Computed values

According to r2SCAN, Mn3Rh13 (Amm2) has an elastic modulus c11 of 348 GPa, an elastic modulus c12 of 170 GPa, an elastic modulus c13 of 169 GPa, an elastic modulus c22 of 349 GPa, an elastic modulus c23 of 176 GPa and an elastic modulus c33 of 352 GPa.